{"compound": "hexagonal diamond elemental silicon", "space_group": "P6_3/mmc, no. 194", "method": "SCC-DFTB (tight binding)", "unit-cell volume [Å³]": 81.47, "number of atoms in the cell": 4, "volume per atom [Å³]": 20.37}
{"compound": "Tl2AgAl3Si3O12", "space_group": "P3, no. 143", "method": "r2SCAN", "unit-cell volume (42 atoms) [Å³]": 610.3, "volume per atom [Å³]": 14.53}